Compound  Functional  Remark  ΔEc (GaSb relative to AlSb) [eV]  expt.
GaSb (100) (F-43m)/AlSb (100) (F-43m) junction, coincidence cell 2  r2SCAN+rVV10 with dielectric-dependent hybrid r2SCAN band edges  this method missed its lab check  -0.56  the interface of GaSb with AlSb: conduction band offset = 0.487 eV (AlSb's edge is the higher, 300 K)